Calculated properties

monoclinic Tl$_3$MnSb$_2$Te$_6$ (C2/m) by r²SCAN+rVV10 => states at Fermi level with spin-orbit coupling 0.34 per eV per atom